Calculated properties

- NaCl-type BaO: PBEsol enthalpy of formation -2.6 eV atom⁻¹ [measured: formation enthalpy -2.868 eV/atom (NaCl type, 298 K)]
- HfO3Rb2 in Cmc21: r2SCAN enthalpy of formation -2.6 eV atom⁻¹
- In2Sn2Te5 in P3m1, P3m1 order with 21% unlike pairs: rev-vdW-DF2 enthalpy of formation -0.3 eV atom⁻¹
- Ba2F6Mg in I4/mmm: r2SCAN enthalpy of formation -4.1 eV atom⁻¹
- MoSi in P213: r2SCAN enthalpy of formation -0.3 eV atom⁻¹
- PdAg in Fd-3m: r2SCAN enthalpy of formation -0.1 eV atom⁻¹
- Sn2Se3S in P-1: r²SCAN+rVV10 enthalpy of formation -0.5 eV atom⁻¹
- Ge2MgRh2Sr in P-3m1: LDA enthalpy of formation -0.7 eV atom⁻¹
- wolframite-type MgO4W: HSE06 enthalpy of formation -2.5 eV atom⁻¹ [measured: formation enthalpy -366.3 kcal/mol (298 K)]
- Co4P4SSe3 in R3: r²SCAN+rVV10 enthalpy of formation -0.5 eV atom⁻¹
- SeBrCl3 in Cc: r²SCAN+rVV10 enthalpy of formation -0.4 eV atom⁻¹
- CaSeTe3Zn3 in R3m: PBEsol enthalpy of formation -0.7 eV atom⁻¹
- Al2GeS in I-42d: r2SCAN enthalpy of formation -0.5 eV atom⁻¹
- AuZnZr2 in I4/mmm: r2SCAN enthalpy of formation -0.4 eV atom⁻¹
- AgF16In2RbZr2 in P-1: HSE06 enthalpy of formation -3.1 eV atom⁻¹
- Al2AsIn2NP2 in Pm: MACE-MPA-0 (machine-learned potential) enthalpy of formation -0.4 eV atom⁻¹
- K2S2Se2SnTh in P2/m: PET-MAD-S 1.6+D3(BJ) (machine-learned potential) enthalpy of formation -1.6 eV atom⁻¹
- CuNdO2 in R-3m: r2SCAN enthalpy of formation -2.4 eV atom⁻¹
- HfMnPtRh in F-43m: HSE06 enthalpy of formation -1.0 eV atom⁻¹
- NbO5P in C2/m: r2SCAN enthalpy of formation -2.7 eV atom⁻¹
- C16H16N2O4 in P-1: r²SCAN+D3(BJ) enthalpy of formation -0.3 eV atom⁻¹
- Ta3Nb2WC6 in P3m1: SCAN+rVV10 (remark: doubtful: it includes the strain energy of another functional's geometry) enthalpy of formation -0.5 eV atom⁻¹
- IrO5Sr2 in Pnma: r2SCAN enthalpy of formation -2.1 eV atom⁻¹
- NaNb3O8 in Ia-3: HSE06 enthalpy of formation -2.5 eV atom⁻¹
- Cu16Mg7O32V in Cm: r²SCAN+U enthalpy of formation -1.3 eV atom⁻¹
- K4MgTe3 in P21: r²SCAN+rVV10 enthalpy of formation -1.2 eV atom⁻¹
- LaPt2Al2 in P4/mmm: vdW-DF3-opt2 enthalpy of formation -1.0 eV atom⁻¹
- Ag2Pd2RhO6 in C2/m: r2SCAN enthalpy of formation -0.5 eV atom⁻¹
- cementite (CFe3): RPBE enthalpy of formation 0.1 eV atom⁻¹ [measured: formation enthalpy 0.065 eV/atom (298 K)]
- Nb2O4V in P1: r²SCAN+U enthalpy of formation -2.5 eV atom⁻¹
- Cl2Cu5O12Se4 in P21/c: r2SCAN enthalpy of formation -0.8 eV atom⁻¹
- Ga2Mg4Sr in Cmmm: r2SCAN enthalpy of formation -0.3 eV atom⁻¹